DFT results

Compound, Space group, System, Theory, Result, measured
YbPdBi, F-43m, -, r²SCAN+rVV10, E above hull 0.0 meV/atom; atomisation energy per atom 3.96 eV per atom; N(EF) 2.07 per eV per atom; Sommerfeld constant without mass enhancement 14.61 mJ/(mol K²); calculated density 10.97 g/cm^3; spin-orbit-corrected formation energy per atom -0.878 eV per atom, Sommerfeld coefficient 240 mJ/(mol K²) (heavy-fermion low-temperature C/T)
ZnPdF6, R-3, -, "r²SCAN, harmonic, at constant volume", "molar heat capacity at constant volume at 298 K (harmonic, r²SCAN) 163.2 J/(mol K)", -
LaAcRh4, F-43m, -, DFT-r2SCAN, E above hull 0.0 meV/atom; atomisation energy per atom 5.53 eV per atom; N(EF) 0.41 per eV per atom; Sommerfeld constant without mass enhancement 5.88 mJ/(mol K²); calculated density 11.2 g/cm^3; spin-orbit-corrected formation energy per atom -0.668 eV per atom, -
GaAl2PAs2, Imm2, -, DFT-PBEsol, lowest q = 0 optical phonon frequency ν_opt (minus sign if imaginary) 90.83 cm^-1; linear CTE α_avg (300 K) 4.254 ppm/K; Grüneisen constant γ at room temperature 0.583; constant-pressure heat capacity (Cp) at room temperature 132.30 J/(mol K); entropy (298.15 K) 164.16 J/(mol K), -
Ca2InTaO6, P21/c, -, first-order quasi-harmonic phonons in HSE06 (with r²SCAN's k-mesh correction), "Reuss bulk modulus BR at room temperature (HSE06) 157.3 GPa; HSE06 mean CLTE, 300 K to 1000 K 9.8 ppm/K; orientationally averaged CLTE at room temperature calculated with HSE06 8.5 ppm/K; thermodynamic Grüneisen parameter at room temperature calculated with the HSE06 hybrid functional 1.55; HSE06 isobaric heat capacity at room temperature 202 J/(mol K); HSE06 thermal pressure coefficient at room temperature 4.09 MPa/K", -
YBiO4, P2/c, -, DFT-r2SCAN, vibrational entropy S_vib at T = 50 K 9.6 J/(mol K); vibrational entropy S_vib at T = 100 K 33.6 J/(mol K); vibrational entropy S_vib at T = 200 K 85.2 J/(mol K); vibrational entropy S_vib at T = 298 K 128.4 J/(mol K); vibrational entropy S_vib at T = 600 K 220.2 J/(mol K); vibrational entropy S_vib at T = 1000 K 294.0 J/(mol K), -
Ti3Rh4As4, Pm, -, DFT-r2SCAN, E above hull 123 meV/atom; atomisation energy per atom 5.11 eV per atom; N(EF) 0.84 per eV per atom; Sommerfeld constant without mass enhancement 21.7 mJ/(mol K²); calculated density 8.03 g/cm^3, -
La2SiC, P1, -, DFT-r2SCAN, E above hull 23 meV/atom; atomisation energy per atom 5.59 eV per atom; N(EF) 0.51 per eV per atom; Sommerfeld constant without mass enhancement 4.76 mJ/(mol K²); calculated density 5.48 g/cm^3, -
MoAl2, Cmcm, -, DFT-r2SCAN, E above hull 33 meV/atom; atomisation energy per atom 4.60 eV per atom; N(EF) 0.28 per eV per atom; Sommerfeld constant without mass enhancement 1.95 mJ/(mol K²); calculated density 5.53 g/cm^3, -
HfSn2GeO8, Cmm2, -, DFT-r2SCAN, lowest q = 0 optical phonon frequency ν_opt (minus sign if imaginary) 102.8 cm^-1; linear CTE α_avg (300 K) 3.500 ppm/K; Grüneisen constant γ at room temperature 0.874; constant-pressure heat capacity (Cp) at room temperature 220.9 J/(mol K); entropy (298.15 K) 204.5 J/(mol K), -
Ta2PdPt6, C2/m, -, DFT-r2SCAN, E above hull 70 meV/atom; atomisation energy per atom 6.63 eV per atom; N(EF) 0.47 per eV per atom; Sommerfeld constant without mass enhancement 9.90 mJ/(mol K²); calculated density 19.4 g/cm^3; spin-orbit-corrected formation energy per atom -0.608 eV per atom, -
Mg2Pd, I4/mcm, -, DFT-r2SCAN, E above hull 0.0 meV/atom; atomisation energy per atom 3.03 eV per atom; N(EF) 0.24 per eV per atom; Sommerfeld constant without mass enhancement 1.68 mJ/(mol K²); calculated density 4.57 g/cm^3, -
TaW3, Immm, -, DFT-r2SCAN, E above hull 5 meV/atom; atomisation energy per atom 8.06 eV per atom; N(EF) 0.34 per eV per atom; Sommerfeld constant without mass enhancement 3.20 mJ/(mol K²); calculated density 18.62 g/cm^3; spin-orbit-corrected formation energy per atom -0.092 eV per atom, -
LiCo2P2, I4/mmm, -, PBEsol+DMFT, electronic specific heat coefficient Cel/T 9.940 mJ/(mol K²), -
Ru2GeSi, Fm-3m, -, PBEsol+DMFT, electronic specific heat coefficient Cel/T 1.672 mJ/(mol K²), -
MgTeO4, P2/c, -, DFT-r2SCAN, vibrational entropy S_vib at T = 50 K 3.0 J/(mol K); vibrational entropy S_vib at T = 100 K 16.2 J/(mol K); vibrational entropy S_vib at T = 200 K 54.6 J/(mol K); vibrational entropy S_vib at T = 298 K 91.8 J/(mol K); vibrational entropy S_vib at T = 600 K 177.6 J/(mol K); vibrational entropy S_vib at T = 1000 K 249.6 J/(mol K), -
Sr2Fe2Ge2C, C2/m, -, DFT-r2SCAN, E above hull 149 meV/atom; atomisation energy per atom 4.31 eV per atom; N(EF) 0.50 per eV per atom; Sommerfeld constant without mass enhancement 8.19 mJ/(mol K²); calculated density 5.34 g/cm^3, -
La6Sb2TeS3, C2/m, -, r²SCAN+rVV10, E above hull 48 meV/atom; atomisation energy per atom 5.58 eV per atom; N(EF) 0.42 per eV per atom; Sommerfeld constant without mass enhancement 12.0 mJ/(mol K²); calculated density 6.08 g/cm^3; spin-orbit-corrected formation energy per atom -2.022 eV per atom, -
Ca2SF2, P-3m1, -, DFT-r2SCAN, isochoric heat capacity CV at T = 50 K 15.0 J/(mol K); isochoric heat capacity CV at T = 100 K 57.0 J/(mol K); isochoric heat capacity CV at T = 200 K 99.0 J/(mol K); isochoric heat capacity CV at T = 298 K 112.0 J/(mol K); isochoric heat capacity CV at T = 600 K 121.5 J/(mol K); isochoric heat capacity CV at T = 1000 K 123.5 J/(mol K), -
Ni5Al2In, Cmmm, -, PBEsol+DMFT, electronic specific heat coefficient Cel/T 13.640 mJ/(mol K²), -
CrB-type tantalum monoboride (TaB), -, -, PET-OMAD-S (machine-learned potential), lowest q = 0 optical phonon frequency ν_opt (minus sign if imaginary) 161.9 cm^-1; linear CTE α_avg (300 K) 5.511 ppm/K; Grüneisen constant γ at room temperature 1.569; constant-pressure heat capacity (Cp) at room temperature 37.84 J/(mol K); entropy (298.15 K) 38.56 J/(mol K), heat capacity 47.34 J/(mol K) (CrB type)
EuZn2Ge2, P4/nmm, -, DFT-r2SCAN, isochoric heat capacity CV at T = 50 K 51.5 J/(mol K); isochoric heat capacity CV at T = 100 K 92.5 J/(mol K); isochoric heat capacity CV at T = 200 K 115.0 J/(mol K); isochoric heat capacity CV at T = 298 K 120.0 J/(mol K); isochoric heat capacity CV at T = 600 K 123.5 J/(mol K); isochoric heat capacity CV at T = 1000 K 124.5 J/(mol K), -
Ag4Au3, C2/m, -, DFT-r2SCAN, E above hull 54 meV/atom; atomisation energy per atom 3.13 eV per atom; N(EF) 0.24 per eV per atom; Sommerfeld constant without mass enhancement 4.06 mJ/(mol K²); calculated density 13.63 g/cm^3; spin-orbit-corrected formation energy per atom -0.018 eV per atom, -
VW3, Immm, -2.4% biaxial strain in the (010) plane, PBEsol+DMFT, electronic specific heat coefficient Cel/T 4.308 mJ/(mol K²), -